Simulation summary

Calculations on rocksalt LaP with revPBE+D3 yield a cell volume (8 atoms) of 212.0 Å³ and a volume per atom of 26.50 Å³.
Calculations on CaCuMgVSe₄ (P1) with r²SCAN yield a volume of the conventional unit cell of 1796 Å³ and a number of formula units Z of 10.